First-principles data

compound; symmetry; method; result
O5 Sc2 Sn1; P-1; r²SCAN+rVV10; "cell volume (Z = 4) 370.6 Å³; volume per atom 11.58 Å³"
As1 Hf1 P1 Ti1; P-6m2; PBEsol; "unit cell volume 136.1 Å³; number of formula units Z 2; volume per atom 17.02 Å³"
Mo1 Nb1; Cmme; r²SCAN; unit cell volume (Z = 4) 133.8 Å³
cubic MgPb2TeO6; -; LAK; "cell volume V 521.5 Å³; number of formula units Z 4"
cubic inverse perovskite Ca3SiO; -; LDA; "cell volume V 97.72 Å³; number of atoms in the cell 5; volume per atom 19.54 Å³"
F3 Pd1 Tl1; Pm-3m; r²SCAN; "unit cell volume 78.04 Å³; number of atoms in the cell 5; volume per atom 15.61 Å³"
3R-tungsten(IV) selenide; -; rev-vdW-DF2; "volume of the conventional unit cell (hexagonal axes, Z = 3) 189.6 Å³; volume per atom 21.07 Å³"
Al1 Ga1 Mg1 O4; Imma; PBEsol; "unit-cell volume 279.5 Å³; number of atoms in the cell 28; volume per atom 9.983 Å³"
Al5 Pt3 Zr2; Cmc21; r²SCAN; "cell volume V 676.4 Å³; number of formula units Z 4; volume per atom 16.91 Å³"
thortveitite-type cadmium diarsenate; C2/m; r²SCAN+rVV10; "unit-cell volume (22 atoms) 299.2 Å³; volume per atom 13.60 Å³"
Cu1 Fe2 Pd6; Fmmm; r²SCAN; unit-cell volume (36 atoms) 508.7 Å³
Cd3InSbTe3; R3m; r²SCAN+rVV10; "unit-cell volume (hexagonal axes) 834.2 Å³; number of formula units Z 3"